Cd2Fe3Si in R-3m; DFT-LDA; unit cell volume (hexagonal axes, Z = 3) 239.6 Å³
LiYSn2 in I4/mmm; PET-OMat-S (machine-learned potential); unit cell volume (8 atoms) 192.2 Å³
MgSnN2 in Cm, monoclinic; DFT (r2SCAN); conventional cell volume 223.8 Å³; number of atoms in the cell 16
ordered Sn0.5Ge0.5Te2 in Cmc2_1, orthorhombic; DFT-LDA; volume of the unit cell (24 atoms) 689.6 Å³
BaScBO3F2 in P-62c, hexagonal; SevenNet-0 (machine-learned potential); conventional cell volume (Z = 2) 217.3 Å³
In3PAsSb in P3m1, trigonal; SevenNet-l3i5 (machine-learned potential); volume of the unit cell 185.2 Å³; number of formula units Z 1
zinc-blende InSb in F-43m; LAK; unit cell volume (Z = 4) 301.1 Å³
MoSeTe in P-3m1, trigonal; PET-OMAD-S+D3(BJ) (machine-learned potential); volume of the unit cell 124.4 Å³; number of formula units Z 2; volume per atom 20.74 Å³